First-principles data

| Compound | Space group | Method | Result |
|---|---|---|---|
| ZnNa₂GeS₄ | Pc, No. 7 | DFT-r2SCAN | cell volume (Z = 2) 369.8 Å³ |
| selenium | C2/c, No. 15 | rev-vdW-DF2 | cell volume (40 atoms) 1181 Å³ |